Computed values

compound, space group, theory, result
orthorhombic RbNa2MoF6, "Pnnm, No. 58", r²SCAN+U, site-averaged Mo spin moment (incl. induced contributions) 3 μB
népouite (1:1 nickel phyllosilicate), "P31m, No. 157", r²SCAN+U+rVV10, site-averaged Ni spin moment (incl. induced contributions) 2 μB
La3Sn, Pm-3m, DFT (r2SCAN), site-averaged La spin moment (incl. induced contributions) 0.23 μB
orthorhombic InV2O5, "Cmcm, No. 63", DFT (r2SCAN), site-averaged V spin moment (incl. induced contributions) 1.5 μB
orthorhombic Co2AlB2, "Cmmm, No. 65", DFT (r2SCAN), site-averaged Co spin moment (incl. induced contributions) 0.53 μB
orthorhombic MgFeP, "Pnma, No. 62", DFT (r2SCAN), site-averaged Fe spin moment (incl. induced contributions) 2.56 μB
tetragonal Sr3Cr2O6, "I4/mmm, No. 139", DFT (r2SCAN), site-averaged Cr spin moment (incl. induced contributions) 2.99 μB
monoclinic Y2MnF8, "C2/m, No. 12", r²SCAN+U, site-averaged Mn spin moment (incl. induced contributions) 5 μB
Zr2Co3Ru, R-3m, DFT (r2SCAN), site-averaged Co spin moment (incl. induced contributions) 1.27 μB
monoclinic HgIr2O6, "C2/m, No. 12", DFT (r2SCAN), site-averaged Ir spin moment (incl. induced contributions) 1.51 μB
triclinic CuNi2TeO6, "P1, No. 1", r²SCAN+U, site-averaged Cu spin moment (incl. induced contributions) 1 μB